DFT results

DFT-LDA run on YLuAl₂O₆ (P-3m1) finished: conventional cell volume = 112.1 Å³, number of atoms in the cell = 10
HSE06 hybrid DFT run on Ba₄Ge₅Si₃O₂₀ (P1) finished: conventional cell volume = 517.1 Å³, number of formula units Z = 1, volume per atom = 16.16 Å³
DFT (PBEsol) run on Ba2Y2Sn2O (I4/mmm) finished: conventional cell volume (14 atoms) = 409.8 Å³
r2SCAN meta-GGA run on Ni₃AgSn₂Bi (Cm) finished: conventional cell volume = 250.6 Å³, number of atoms in the cell = 14, volume per atom = 17.90 Å³
r²SCAN+rVV10 run on La₇In₃ (Immm) finished: conventional cell volume = 639.0 Å³, number of formula units Z = 2
DFT (PBE) run on TiPtSi2 (Pmn21) finished: conventional cell volume (Z = 2) = 124.2 Å³
SG4 run on ZrNbAl (P4/nmm) finished: conventional cell volume = 113.9 Å³, number of atoms in the cell = 6
r2SCAN meta-GGA run on BaGaSbO (P6₃mc) finished: conventional cell volume (Z = 2) = 209.0 Å³
HSEsol run on LiNbO3-type ZnTiO3 (R3c) finished: conventional cell volume (hexagonal axes) = 298.8 Å³, number of formula units Z = 6, volume per atom = 9.960 Å³
DFT (PBE) run on Ge₂ScGa₃S₈ (C222) finished: conventional cell volume = 550.7 Å³, number of formula units Z = 2, volume per atom = 19.67 Å³
DFT (PBE) run on SrAl₄ (I4/mmm) finished: conventional cell volume (Z = 2) = 224.6 Å³, volume per atom = 22.46 Å³
HSE06 hybrid DFT run on Cu2MgGeSe4 (I-4) finished: conventional cell volume (16 atoms) = 367.1 Å³, volume per atom = 22.94 Å³
r2SCAN meta-GGA run on Ca2Y2O5 (R-3m) finished: conventional cell volume (hexagonal axes, Z = 3) = 374.2 Å³
r²SCAN+SOC run on Zr2AgZn (P4/mmm) finished: conventional cell volume (4 atoms) = 76.29 Å³
r2SCAN meta-GGA run on LaAlO3 (I4/mcm) finished: conventional cell volume = 218.0 Å³, number of formula units Z = 4, volume per atom = 10.90 Å³
DFT (PBEsol) run on Cd₅S₂Te₃ (R3m) finished: conventional cell volume (hexagonal axes) = 905.1 Å³, number of formula units Z = 3